DFT results

Compound	Space group	Method	Result
lacunar spinel V4GaSe8	#216	rVV10	unit cell volume 1096 Å³; number of formula units Z 4
RuPtGeSi	P21	DFT (PBE)	unit cell volume (Z = 2) 115.2 Å³; volume per atom 14.40 Å³
Ce4Ba3RaAs8	#166	r²SCAN+rVV10	unit cell volume (hexagonal axes, 48 atoms) 1490 Å³
gamma-tellurium dioxide	-	N12	unit cell volume (12 atoms) 189.9 Å³
Ga4IrSr	#51	r2SCAN meta-GGA	unit cell volume (Z = 2) 234.1 Å³
Fe5Nd3O12	#230	r²SCAN+U	unit cell volume (Z = 8) 2021 Å³
PtNiSi2	Pmn21	PET-OMAD-S (machine-learned potential)	unit cell volume 107.5 Å³; number of atoms in the cell 8
Ga2InAl3Se4S2	#8	PBE+D3(BJ)	unit cell volume (Z = 2) 582.7 Å³
GaScO3	#161	DFT-LDA	unit cell volume (hexagonal axes) 310.8 Å³; number of atoms in the cell 30; volume per atom 10.36 Å³
SnSiO4	C2	MACE-MPA-0 (machine-learned potential)	unit cell volume 450.1 Å³; number of formula units Z 4; volume per atom 18.76 Å³
Sn4Ni2Pd	#166	r2SCAN meta-GGA	unit cell volume (hexagonal axes, Z = 3) 400.4 Å³
GdCuO3	Pnma	r2SCAN meta-GGA	unit cell volume (Z = 4) 232.2 Å³
bismuth oxyselenide	#139	AM05	unit cell volume (10 atoms) 182.8 Å³
TiLa7Rb24Sb16O48	#12	r2SCAN meta-GGA	unit cell volume (192 atoms) 4049 Å³
manganese arsenide	#194	r2SCAN meta-GGA	unit cell volume 214.1 Å³; number of atoms in the cell 12
LiTlCl2	Cmcm	r²SCAN+rVV10	unit cell volume 399.2 Å³; number of formula units Z 4